DFT results

crystal, symmetry, theory, result
Ag3 K1 Se4 Zr1, P-43m, PBEsol+SOC, unit cell volume (Z = 1) 260.1 Å³
Ba2 Cd1 O6 Zn3, C2, hybrid DFT (HSE06), unit cell volume 336.7 Å³; number of formula units Z 2; volume per atom 14.03 Å³
Cd3 Mg2 Se1 Te4, I-4m2, PET-OMat-S+D3(BJ) (machine-learned potential), unit cell volume (20 atoms) 648.3 Å³; volume per atom 32.42 Å³
AlSiAs, Cm, r²SCAN+D3(BJ), unit cell volume (Z = 4) 261.6 Å³; volume per atom 21.80 Å³
Ac1 K3 Te6 U2, C2/m, r²SCAN+rVV10, unit cell volume (24 atoms) 920.9 Å³; volume per atom 38.37 Å³
Al2 Au2 Sr1, P4/nmm, DFT (r2SCAN), unit cell volume 212.4 Å³; number of formula units Z 2
Mn6 Nb2 Sn1 Ti4, R-3m, DFT (r2SCAN), "unit cell volume (hexagonal axes, 39 atoms) 612.7 Å³; volume per atom 15.71 Å³"
Ni8 Y7 Zn14, Fm-3m, DFT (r2SCAN), unit cell volume (Z = 4) 1927 Å³
Au7 Ca3 Ge2 Sn2, Imm2, DFT (r2SCAN), unit cell volume 591.4 Å³; number of atoms in the cell 28
Ge4 K3 Li1, Pnma, PET-OMat-S+D3(BJ) (machine-learned potential), unit cell volume 908.1 Å³; number of formula units Z 4; volume per atom 28.38 Å³
C1 F2 O1 S1, P21/c, vdW-DF2, unit cell volume (20 atoms) 304.3 Å³
In1 N4 Sc2 Y1, Pmmm, DFT (PBEsol), unit cell volume 98.99 Å³; number of formula units Z 1; volume per atom 12.37 Å³
Au1 Cl6 Cs2 Cu1, I4/mmm, DFT (PBEsol), unit cell volume 540.8 Å³; number of atoms in the cell 20
Se1 Zn1, Fm-3m, HISS, unit cell volume (Z = 4) 149.8 Å³; volume per atom 18.73 Å³
Cu2 Ir2 Zn5, P-1, DFT (r2SCAN), unit cell volume 118.9 Å³; number of formula units Z 1
Al2 N1 Zn1, Cmcm, PET-OMat-S (machine-learned potential), unit cell volume 196.5 Å³; number of atoms in the cell 16
Ga1 Mo1 W1, I4mm, DFT (LDA), unit cell volume 88.89 Å³; number of atoms in the cell 6
F6 Ir1 K1, R-3m, hybrid DFT (HSE06), "unit cell volume (hexagonal axes, Z = 3) 387.0 Å³; volume per atom 16.13 Å³"
α-LiBO2, -, optB88-vdW, unit cell volume 148.2 Å³; number of atoms in the cell 16
Ba1 Cl1 I3 Sr1, R3m, hybrid DFT (HSE06), unit cell volume (hexagonal axes) 764.6 Å³; number of formula units Z 3
BaTiSe3, I4/mcm, PET-MAD-S 1.6 (machine-learned potential), unit cell volume (20 atoms) 516.9 Å³
O2 Sr1 Tl2, R-3m, rev-vdW-DF2, "unit cell volume (hexagonal axes, 15 atoms) 314.8 Å³; volume per atom 20.98 Å³"
SrRuO3, Imma, DFT (PBEsol), unit cell volume 238.9 Å³; number of atoms in the cell 20; volume per atom 11.95 Å³
Cs2 Ge2 Pt3 Si2, I222, r²SCAN+rVV10, unit cell volume 942.1 Å³; number of atoms in the cell 36; volume per atom 26.17 Å³